DFT results

FeP₃ (space group P1̄), Mössbauer signal from 57Fe nuclei
functional: r2SCAN meta-GGA
mean IS (rel. to alpha-iron): 0.11 mm/s